DFT results

triclinic PbMn19O20 [P1, #1] was studied in r2SCAN+U, where its cell volume V (40 atoms) equals 545.2 Å³.